DFT (PBEsol) run on Ba2GaSn (Amm2) (remark: doubtful) finished: electron-phonon coupling constant λ = 0.860, average distance an electron travels between collisions at 300 K = 1.628 nm
DFT (r2SCAN) run on WRh (Pmma) finished: electron-phonon coupling constant λ = 0.601, average distance an electron travels between collisions at 300 K = 6.115 nm